First-principles data

hybrid DFT (HSE06) predicts that CrO12P3SrTi (R3c) has a largest absolute integrated magnetization in any Cr atomic sphere of 2.43 μB.
DFT (r2SCAN) gives SSb4Sc5 (I4/mmm) a principal component of the electric field gradient at the sulfur site of -3.06 ×10²¹ V/m², a S quadrupolar asymmetry parameter ηQ of 0.00, a magnitude of the S quadrupole coupling constant of 5.14 MHz and a highest zero-field quadrupole resonance frequency of the S nuclei of 2.57 MHz.
DFT (r2SCAN) predicts that In2OSc6 (P4/mmm) has a maximum local magnetic moment of 0.57 μB, a magnetization of 0.00 T, a spin polarization ratio at the Fermi energy (absolute value) of 0.00 % and an energy gain of the FM state over the most stable alternative spin configuration of -19 meV per magnetic atom.
r2SCAN+U gives Al3FeO8Sr2 (P2_1) (at 600 K) a third-order force as a percentage of the second-order force for classical thermal displacements of 22, a percentage share of four-phonon interactions in the scattering of heat-conducting phonons of 18 and a percentage of lattice thermal conductivity from wave-like tunnelling of 47.